trigonal ZrCrSe3F (space group P3m1) by r²SCAN+rVV10 -> volume per atom 19.8 Å3/atom
monoclinic InAlK2Sb2 (space group P2/m), superlattice, 2/2 stacking by DFT-PBEsol (remark: doubtful: the gap is so narrow that the bands may be inverted) -> hole eff. mass (directional harmonic avg.) 0.440 mₑ